Simulation summary

beryllium zinc telluride BeZn₃Te₄ (P-43m), biaxially strained by -1.5% in the (001) plane by DFT-r2SCAN (remark: doubtful: two programs disagree under PBEsol) => lowest optical phonon frequency at Γ (imaginary shown as negative) 59.03 1/cm
strontium zirconium titanium oxide Sr₂₃Zr₄TiO₃₂ (Cmmm) by DFT-r2SCAN => incompressibility 94 GPa